First-principles data

Formula; Symmetry; System; Functional; Remark; Result; experimental value
CoFe3W2; P63/mmc, hexagonal; -; r2SCAN; -; "quadrupole coupling size (Co) 51.9 MHz; highest NQR line (Co) 11.1 MHz"; -
lithium selenate (Li2SeO4); R-3, rhombohedral; -; r2SCAN; -; "field gradient Vzz (Se) -1.20 ×10²¹ V/m²; field gradient's asymmetry (Se) 0.46"; -
(131)-oriented Ni2CoHoB2 surface; Cmmm, orthorhombic; spin-restricted; LDA; -; surface energy 2.40 J/m²; -
TiBaN2; P4/nmm, tetragonal; -; r2SCAN+SOC; The undoped crystal's own electrons and holes change the coefficient by 10 μV/K or more up to 10¹⁸ per cm³ at 900 K, and the second set's often at heavier doping and lower temperature too. Those values hang on the gap, and on giving electrons and holes the same relaxation time. r2SCAN usually makes a gap too narrow. HSE06 gives these bands a gap of 1.74 eV; "undoped Seebeck coefficient (a, 600 K) -363 μV/K; undoped Seebeck coefficient (a, 900 K) -212 μV/K"; -
SrFeAlO4; I-4; -; r2SCAN+U; -; "Neel temperature 6.4 K; mean field temperature 12 K; Curie Weiss temperature -11 K; magnon bandwidth 1.4 meV; fastest magnon speed 0.76 km/s; slowest magnon speed 0.13 km/s"; -
TeAsCl; -; chlorine-site sulfur (S(Cl)) in a sheet, 1 of 12 replaced; LDA; doubtful: it includes the strain energy of another functional's geometry; substitution energy 1.73 eV; -
β-silver vanadium trioxide; Cm, monoclinic; vanadium-site silicon (Si(V)), Wyck. 2a, frac. coords. 0.87 0 0.3; r2SCAN with HSE06 band edges; -; "transition level above valence band (0/-1) 0.81 eV; transition level below conduction band (0/-1) 2.04 eV"; -
molybdic anhydride (MoO3); Pna21, orthorhombic; oxygen interstitial (O(i)), at the defect's most favorable μ limit; r2SCAN with HSE06 band edges; further charges may be stable; "formation energy with Fermi level at valence band top (charge 0) 2.98 eV; formation energy with Fermi level at valence band top (charge -1) 5.94 eV; formation energy with Fermi level at valence band top (charge -2) 7.50 eV"; -
Ga5Zn2Sc4; P2/m, monoclinic; -; r2SCAN; -; "permittivity at 633 nm (ε1) 0.54; permittivity at 633 nm (ε2) 16"; -
Rh3FeMn2; P4/mmm, tetragonal; -; r2SCAN; -; "plasma frequency 4.38 eV; rms Fermi velocity 3.91 ×10⁵ m/s; resistivity times mean free path 12.9 ×10⁻¹⁶ Ω m²; lowest plasma frequency 4.16 eV; highest plasma frequency 4.49 eV; resistivity times mean free path along best axis 12.2 ×10⁻¹⁶ Ω m²"; -
Cs2LiGa3F12; R-3m; -; r2SCAN; -; "electrons per atom (filled shells, F 2p) 5.7; band centre from the valence band top (filled shells, F 2p) -1.50 eV"; -
RuSn2ZrBa4O12; R-3m, rhombohedral; -; r2SCAN; doubtful; mean electron effective mass 4.80 electron masses; -
Y5Gd11O24; C2, monoclinic; at a temperature of 300 K; r2SCAN; -; "lattice thermal conductivity within one 100 nm grain (a) 4.2 W/(m K); lattice thermal conductivity within one 100 nm grain (b) 4.5 W/(m K); lattice thermal conductivity within one 100 nm grain (c) 4.5 W/(m K)"; -
GaBrI2; C2/m, monoclinic; at p = 3 GPa; rVV10; -; lowest optical phonon at the zone centre (negative if imaginary) 27.34 cm⁻¹; -
CdLiFrTeSe; C2221, orthorhombic; -; DSH; -; calculated band gap 2.98 eV; -
VCrO3; C2, monoclinic; -; r2SCAN+U; -; volume 9.9 Å³ per atom; -
BaLaSn3; Cmcm; -; r2SCAN; -; "states at the Fermi level per eV per atom of its element (Ba 5d) 0.46; states at the Fermi level per eV per atom of its element (La 5d) 0.70; states at the Fermi level per eV per atom of its element (La 4f) 0.087; states at the Fermi level per eV per atom of its element (Sn 5s) 0.029; states at the Fermi level per eV per atom of its element (Sn 5p) 0.29"; -
ScPt5Si; P4/mmm; -; PBEsol+SOC; doubtful: it includes the strain energy of another functional's geometry; formation energy -0.91 eV per atom; -
Co3ScB2; P6/mmm, hexagonal; -; r2SCAN; -; bulk modulus 226 GPa; -
FeLuC2; Amm2, orthorhombic; -; PBEsol; -; "largest atomic moment 0.80 μB; magnetisation 0.24 T; size of the spin polarisation at Fermi level 25 %; lead of parallel spins over the best other order 16 meV per magnetic atom"; -
AuCa2P; R-3m, rhombohedral; -; HSE06; -; calculated band gap 0.51 eV; -
(100)-oriented Ta2MnZn2O8 surface; C2/c, monoclinic; -; the study of adsorption in HSE06 (starting from r2SCAN's structures); -; adsorption energy of CO by HSE06 -0.20 eV; -
Al4CuRu3; Pmmm, orthorhombic; -; HSE06; doubtful: it includes the strain energy of another functional's geometry; formation energy -0.81 eV per atom; -
Sc2Ni3In5; Cmc21; -; r2SCAN; -; formation energy -0.36 eV per atom; -
SrBiS2Cl; C2/m; -; PBEsol; -; "lowest optical phonon at the zone centre (negative if imaginary) 17.77 cm⁻¹; mean electronic relative permittivity 5.736; long-wavelength refractive index (mean over directions) 2.395"; -
VGa2MgO6; P1, triclinic; -; r2SCAN+U; -; "mean Bader basin volume (Mg) 4.6 Å³; mean Bader basin volume (Ga) 7.2 Å³; mean Bader basin volume (V) 6.9 Å³; mean Bader basin volume (O) 12.1 Å³"; -
GaAl(PO4)2; C2; -; r2SCAN; -; distance to the next valence band 0.11 eV; -
Ba2NdMoO6; P-1; -; r2SCAN+U; -; "highest phonon frequency 779 cm-1; mean phonon frequency 268 cm-1; Debye temperature of the mean phonon frequency 514 K; widest phonon gap 64 cm-1; zero point energy 49.8 meV/atom; isochoric specific heat at 298 K 0.344 J/(g K)"; -
orthorhombic perovskite barium hafnium sulfide; -; -; HSE06; -; "electronic permittivity 7.04; refractive index 2.65; birefringence 0.014; reflectance below the gap 0.205; electronic polarisability 19.7 Å³ per formula unit"; -
SnTi2Hf; Cmcm, orthorhombic; -; r2SCAN; -; "electrons per atom (filled shells, Hf 5d) 3.2; band centre from the Fermi level (filled shells, Hf 5d) -1.52 eV; electrons per atom (filled shells, Ti 3d) 2.9; band centre from the Fermi level (filled shells, Ti 3d) -1.22 eV; electrons per atom (filled shells, Sn 5s) 1.3; band centre from the Fermi level (filled shells, Sn 5s) -8.20 eV"; -
Al4Fe3; I4/mmm, tetragonal; -; AM05; doubtful: it includes the strain energy of another functional's geometry; formation energy -0.28 eV per atom; -
CuAu-ordered CuAlSe2; P-4m2; -1.6% uniaxial strain along [110]; GW (G0W0 from HSE06); doubtful: the cell may not be fully relaxed; calculated band gap 2.38 eV; unstrained CuAlSe2 (I-42d): band gap 2.7 eV